First-principles data

## Os$_9$Cu (space group P$\bar{6}$m2, hexagonal)
PBE results
volume of the unit cell: 141.5 Å³
number of atoms in the cell: 10

## TaNbC2 (space group P63/mmc)
r2SCAN results
volume of the unit cell: 178.7 Å³
number of formula units Z: 4

## ThSnS (space group I4/mmm, tetragonal)
r2SCAN results
volume of the unit cell: 298.9 Å³
number of formula units Z: 4

## AlN (aluminum nitride) (space group F$\bar{4}$3m, cubic)
PET-MAD-S 1.6 (machine-learned potential) results
volume of the unit cell (Z = 4): 83.48 Å³
volume per atom: 10.44 Å³

## Ti$_3$IrPdIn$_3$ (space group P$\bar{6}$, hexagonal)
HSE06 results
volume of the unit cell: 142.5 Å³
number of formula units Z: 1

## CsCl-type CsI (space group Pm-3m)
MS2 results
volume of the unit cell (2 atoms): 98.16 Å³

## Nb$_4$VCr$_2$N$_7$ (space group C2/m, monoclinic)
MACE-MPA-0 (machine-learned potential) results
volume of the unit cell (Z = 2): 285.3 Å³

## Pd3Al (space group Fm-3m)
PET-MAD-S 1.6 (machine-learned potential) results
volume of the unit cell (16 atoms): 234.4 Å³

## SrAg$_5$ (space group P6/mmm, hexagonal)
r2SCAN results
volume of the unit cell: 129.8 Å³
number of formula units Z: 1
volume per atom: 21.63 Å³

## Al$_5$N$_2$P$_2$Sb (space group R3m, rhombohedral)
r²SCAN+SOC results
volume of the unit cell (hexagonal axes, Z = 3): 520.9 Å³
volume per atom: 17.36 Å³

## hcp Mg (space group P63/mmc)
AM05 results
volume of the unit cell (2 atoms): 45.15 Å³

## rock-salt indium nitride (space group Fm$\bar{3}$m, cubic)
LAK results
volume of the unit cell (Z = 4): 104.3 Å³
volume per atom: 13.03 Å³